r²SCAN run on Mg6NPAs2 (space group Fm-3m) finished: unit cell volume (Z = 4) = 718.5 Å³, volume per atom = 17.96 Å³
HSE06 run on Hf₂AlC (space group #160) finished: unit cell volume (hexagonal axes) = 199.5 Å³, number of formula units Z = 3, volume per atom = 16.63 Å³
PET-OMat-S (machine-learned potential) run on SmLaRh₂Ni₂ (space group #44) finished: unit cell volume (12 atoms) = 209.0 Å³
PBE run on LiFeP (space group #129) finished: unit cell volume = 79.80 Å³, number of formula units Z = 2
PBE run on zinc-blende copper(I) chloride (space group #216) finished: cell volume V (Z = 4) = 159.5 Å³
HSE06 run on CdHg₂S₃ (space group #9) finished: volume of the unit cell (24 atoms) = 619.4 Å³, volume per atom = 25.81 Å³
PET-MAD-S 1.6 (machine-learned potential) run on Li2TiN2 (space group P-3m1) finished: unit cell volume = 43.83 Å³, number of atoms in the cell = 5, volume per atom = 8.765 Å³
PBE run on Sc₃Y₂AlN₆ (space group #156) finished: volume of the unit cell = 174.1 Å³, number of formula units Z = 1
SCAN run on CdPb₃Te₄ (space group #25) finished: unit cell volume (8 atoms) = 267.7 Å³
PBEsol run on SnSiC2 (space group R3m) finished: unit cell volume (hexagonal axes) = 156.6 Å³, number of formula units Z = 3, volume per atom = 13.05 Å³
HSE06 run on MnCo5Pt2 (space group I4/mmm) finished: volume of the conventional unit cell = 212.8 Å³, number of atoms in the cell = 16
PBEsol run on Au2MgGeS4 (space group I-42m) finished: cell volume V = 345.0 Å³, number of atoms in the cell = 16, volume per atom = 21.56 Å³
rVV10 run on Ba2YInTe5 (space group Cmc21) finished: volume of the unit cell (36 atoms) = 1345 Å³
r²SCAN run on ZrNiAl (space group #189) finished: unit cell volume (9 atoms) = 142.6 Å³
r²SCAN run on PbSeO3 (space group P21/m) finished: unit-cell volume = 159.8 Å³, number of formula units Z = 2
r²SCAN run on KMg₄As₃ (space group #166) finished: cell volume (hexagonal axes) = 602.1 Å³, number of atoms in the cell = 24